DFT results

| Crystal | Space group | Case | measured | Functional | Remark | Result |
|---|---|---|---|---|---|---|
| Zr3TiO8 | I-42m | interstitial Zr | - | DFT-HSE06 | - | transition level (3+/4+) above Ev 3.59 eV; transition level (3+/4+) below Ec 1.54 eV |
| half-Heusler NbRuSb | F-43m | interstitial H | - | DFT-HSE06 | - | donor level (0/+) above Ev 1.02 eV; donor level (0/+) below Ec 0.00 eV |
| AlHg₂AgTe₄ | No. 121 | Li_Hg | - | r²SCAN+rVV10 with HSE06 band edges | - | acceptor level (-/0) above Ev 0.02 eV; acceptor level (-/0) below Ec 0.95 eV |
| BaMg5Bi4 | P-3m1 | K on Ba's site | - | DD-RSH-CAM | - | acceptor level (-/0) above Ev 0.00 eV; acceptor level (-/0) below Ec 0.56 eV |
| K₂Rb₂OI₂ | No. 139 | Ho_K | - | r²SCAN+rVV10 with HSE06 band edges | further charges may be stable; 4f levels left out | double donor level (+/2+) above Ev 1.48 eV; double donor level (+/2+) below Ec 0.96 eV; donor level (0/+) above Ev 2.21 eV |
| Cs(NH3)NH2 | Pnma | interstitial Cu | - | DFT-HSE06 | - | transition level (-/+) above Ev 3.70 eV |
| amorphous SiO₂ | - | Mo_Si, mean value for the sites sampled | - | DFT-r2SCAN | the same calculation in HSE06 failed its lab check; a learned potential made the glass | double donor level (+/2+) above Ev 0.74 eV; donor level (0/+) above Ev 2.61 eV; acceptor level (-/0) above Ev 4.97 eV |
| monoclinic zirconium(IV) oxide | No. 14 | Al_Zr-La_Zr pair | - | DFT-HSE06 | the host may rearrange around Al_Zr–La_Zr(0) | transition level (2-/0) above Ev 1.66 eV; transition level (2-/0) below Ec 3.55 eV |
| Bi₆HfO₁₆P₂ | No. 5 | N_O, Wyckoff position 2b at (0, 0.76, 0.5) | - | DFT-HSE06 | further charges may be stable | transition level (-/3+) above Ev 1.64 eV; transition level (-/3+) below Ec 2.47 eV |
| wurtzite aluminium nitride | - | C_N-Zn_Al pair | - | DFT-HSE06 | - | acceptor level (-/0) above Ev 1.47 eV; acceptor level (-/0) below Ec 4.13 eV; double acceptor level (2-/-) above Ev 2.94 eV; double acceptor level (2-/-) below Ec 2.66 eV |
| AlZnLa₃S₇ | No. 173 | V_S, 6c site (0.1, 0.58, 0.27) | - | DFT-HSE06 | further charges may be stable | transition level (0/2+) above Ev 2.13 eV; transition level (0/2+) below Ec 1.18 eV |
| Bi₂TbO₄Br | No. 123 | Pb_Bi | - | DFT-HSE06 | 4f levels left out | donor level (0/+) above Ev 0.30 eV; donor level (0/+) below Ec 1.97 eV; acceptor level (-/0) above Ev 0.50 eV; acceptor level (-/0) below Ec 1.77 eV |
| hexagonal InGaO3 | P63/mmc | N on O's site, site 2b at 0 0 0.25 | - | DFT-HSE06 | - | triple donor level (2+/3+) above Ev 0.71 eV; triple donor level (2+/3+) below Ec 2.56 eV; acceptor level (-/0) above Ev 2.73 eV; acceptor level (-/0) below Ec 0.55 eV |
| Zr₃HfO₈ | No. 121 | Nb_Zr, 4d position, fractional coordinates 0, 0.5, 0.25 | - | DFT-HSE06 | - | donor level (0/+) above Ev 3.91 eV; donor level (0/+) below Ec 1.93 eV; acceptor level (-/0) above Ev 4.44 eV; acceptor level (-/0) below Ec 1.39 eV |
| ZnHg₂S₃ | No. 36 | Hg_Zn | - | DFT-HSE06 | further charges may be stable | transition level (0/2+) above Ev 0.12 eV; transition level (0/2+) below Ec 1.14 eV |
| HgCu₂SiSe₄ | No. 31 | V_Cu | - | r²SCAN with HSE06 band edges | - | acceptor level (-/0) above Ev 0.04 eV; acceptor level (-/0) below Ec 1.01 eV |
| diamond cubic elemental silicon | No. 227 | Ag_Si | Si (Fd-3m): defect level above the valence band 0.405 eV (for Ag, donor), defect level above the valence band 0.34 eV (for Ag, 300 K, acceptor) | DFT-r2SCAN | - | donor level (0/+) above Ev 0.06 eV; acceptor level (-/0) above Ev 0.57 eV; double acceptor level (2-/-) above Ev 0.91 eV |
| B4 zinc monoxide | - | Al_Zn-Hᵢ pair | - | DFT-r2SCAN | at or just beyond a band edge in HSE06 | transition level (0/2+) above Ev 1.68 eV |
| SnS2 | R-3m | Ni on Sn's site, site 6c at 0 0 0.44 | - | r²SCAN+rVV10 with HSE06 band edges | further charges may be stable | acceptor level (-/0) above Ev 1.73 eV; acceptor level (-/0) below Ec 0.54 eV |
| Rb₂GeS₃ | No. 12 | S_Ge | - | DFT-HSE06 | - | double donor level (+/2+) above Ev 0.31 eV; double donor level (+/2+) below Ec 3.08 eV; donor level (0/+) above Ev 0.48 eV; donor level (0/+) below Ec 2.91 eV; acceptor level (-/0) above Ev 2.43 eV; acceptor level (-/0) below Ec 0.96 eV |
| hafnium(IV) oxide | No. 29 | Sc_Hf-Sc_Hf pair | - | DFT-r2SCAN | the host may rearrange around Sc_Hf–Sc_Hf(+1) | donor level (0/+) above Ev -0.08 eV |
| 2H-carborundum | No. 186 | Cᵢ | - | r²SCAN with HSE06 band edges | - | double acceptor level (2-/-) above Ev 2.98 eV; double acceptor level (2-/-) below Ec 0.18 eV |
| rhombohedral LaOF | R-3m | O vacancy | - | DD-RSH-CAM | further charges may be stable | double donor level (+/2+) above Ev 4.67 eV; double donor level (+/2+) below Ec 2.87 eV; donor level (0/+) above Ev 5.68 eV; donor level (0/+) below Ec 1.86 eV |
| rutile SnO2 | P42/mnm | Na on Sn's site | - | DD-RSH-CAM | - | double acceptor level (2-/-) above Ev 2.89 eV; double acceptor level (2-/-) below Ec 1.25 eV; triple acceptor level (3-/2-) above Ev 3.10 eV; triple acceptor level (3-/2-) below Ec 1.05 eV |